crystal & symmetry & method & acoustic-mode share of the resistance to electron transport, to the nearest 5 percent [%] & electron transport relaxation time τ$_e$ [fs] & μ$_n$ from full matrix elements, maximum over axes [cm²/Vs] & magnitude of the thermoelectric power α for electron doping of 10¹⁸ cm⁻³ within that model [μV K⁻¹] & DOS effective mass m*$_d$ of electrons with HSE06 band energies [m0] & ab-plane electron mobility μ$_e$ for tetragonal, trigonal or hexagonal symmetry [cm²/Vs] \\
\hline
InGeSe$_3$ & #162 & PBEsol, with HSE06's band energies & 15 & 42 & 510 & 250 & 0.16 & 510 \\